Computed values

HfZnGaAl (Pmmm, #47), (110) surface / r²SCAN / vacuum work function: 4.1 eV
Zr4Sb2O (I4/mmm, #139), (112) surface / r²SCAN / vacuum work function: 3.9 eV
Mg3Au2In (P4/mmm, #123), (101) surface, 12.5 Å thick layer / HSE03+SOC / vacuum work function: 3.9 eV
Nb5Se4 (I4/m), (110) surface / r²SCAN / vacuum work function: 3.7 eV
ZrNi4Ag (F-43m, #216), (100) surface, outermost layer Ag, subsurface 2 Ni / r²SCAN / vacuum work function: 4.6 eV
As3N (R-3m, #166), (0001) surface / r2SCAN+rVV10 / vacuum work function: 4.5 eV
Mg5LaY2 (I4/mmm, #139), (100) surface, 5.3 Å thick layer / HISS / vacuum work function: 3.3 eV
TbRu2Ge2 (I4/mmm), (001) surface, ending in half a plane of Tb over Ge / r²SCAN / vacuum work function: 2.7 eV
RbHg2In4 (Cmmm, #65), (131) surface / r2SCAN+rVV10 / vacuum work function: 3.5 eV
HfMnRh2 (Fm-3m), (211) surface / r²SCAN / vacuum work function: 3.8 eV
RuRh2Pt (P4mm), (110) surface, 7.6 Å film / DFT-LDA / vacuum work function: 5.3 eV
Tb5S7 (C2/m, #12), (101) surface, outermost layer S, subsurface S, S and Tb / r²SCAN / vacuum work function: 3.9 eV
La3Au3Bi4 (I-43d, #220), (110) surface, outermost layer LaAu, subsurface Bi / r2SCAN+rVV10 / vacuum work function: 3.8 eV
Cu2BS3 (Cc, #9), (110) surface, outermost layer Cu, subsurface S and Cu / r²SCAN / vacuum work function: 5.6 eV
V2Os2H3 (Pbam, #55), (100) surface / r²SCAN / vacuum work function: 4.8 eV
TiV3 (P4/nmm, #129), (100) surface, 6.0 Å thick layer / r2SCAN+rVV10 / vacuum work function: 3.7 eV
Mo15S19 (P63/m, #176), (10-11) surface, outermost layer half a plane of S, subsurface S, Mo, 2 S (out of 3 S), S, 2 S (out of 3 S), 2 Mo, 2 S, 2 Mo, S, MoS2 (out of MoS3) and 3 Mo / r²SCAN / vacuum work function: 5.5 eV
Zn2NiO4 (Imma, #74), (101) surface, outermost layer half a plane of Zn, subsurface Zn and 4 O / r²SCAN / vacuum work function: 4.7 eV
BaMg4Sn2 (P42/mnm), (100) surface, ending in half a plane of Ba over Mg / r²SCAN / vacuum work function: 2.3 eV
WMo2Ge6 (Fmmm), (001) surface, 14.0 Å film / r²SCAN / vacuum work function: 4.2 eV
Pm4HgS2 (P63/mmc, #194), (10-10) surface / r2SCAN+rVV10 / vacuum work function: 3.0 eV
Hf4FeC3P2 (P21/m, #11), (001) surface / r²SCAN / vacuum work function: 4.8 eV
Cs5Au6 (P4/mmm, #123), (105) surface / r²SCAN / vacuum work function: 2.3 eV
Nb2MoNi (P4/mmm, #123), (110) surface, 9.1 Å thick layer / DFT-LDA / vacuum work function: 4.7 eV